DFT results

Crystal; Symmetry; Theory; Density [g/cc]; Atomization energy per atom [eV per atom]; Density of states at the Fermi level [per eV per atom]
Fe8Nb2Zr2Y; P6/mmm, No. 191; DFT (r2SCAN); 7.48; 5.08; 0.72